Task: estimate the r2SCAN+rVV10 result for GeV₃OS₄ (space group P2).
Answer: unit cell volume 291.1 Å³ and number of atoms in the cell 18

Q: What does DFT (r2SCAN) give for LaY2 (space group P-3m1)?
A: The unit cell volume is 104.8 Å³ and the number of atoms in the cell is 3.

Task: estimate the rev-vdW-DF2 result for ThTe3 (space group Cmcm).
Answer: unit cell volume 506.7 Å³, number of formula units Z 4 and volume per atom 31.67 Å³

Q: What does DFT (PBEsol) give for Cd₄Hg₂SeS₅ (space group P3m1)?
A: The unit cell volume is 305.5 Å³ and the number of formula units Z is 1.